DFT results

Compound; Symmetry; Theory; Calculated onset above band gap [eV]; Onset of direct absorption at 10 per μm [eV]; Direct absorption at 589 nm [per μm]; Efficiency of an ideal solar cell 0.5 μm thick by direct absorption [%]
thallium iodide (TlI); Cmcm, orthorhombic; r2SCAN shifted to the HSE06 gap with spin–orbit coupling; 0.21; 2.76; 0.00; 14.7
sodium cerium plutonium sulfide (Na₃CePu₃S₈); R3̄m, rhombohedral; r2SCAN+rVV10 shifted to the HSE06 gap; 0.06; 1.53; 8.4; 31.4
TlPuTeO₆; C2/m, monoclinic; r2SCAN shifted to the HSE06 gap; 0.20; 2.81; 0.00; 13.5
mercury indium neptunium bromide (HgIn₂NpBr₆); R3, rhombohedral; r2SCAN+rVV10 shifted to the HSE06 gap; 0.06; 1.93; 0.62; 26.8